Calculated properties

Crystal  Space group  Method  Splitting of the top two valence bands [eV]
Tl2AgCuI4  I-42m  r2SCAN+rVV10  0.08
Sr2PbO4-type cadmium stannate  -  r2SCAN meta-GGA  0.00
KTlPtF6  P-31c  r2SCAN meta-GGA  0.25
BaAl2Ti2O8  P-3  r2SCAN meta-GGA  0.00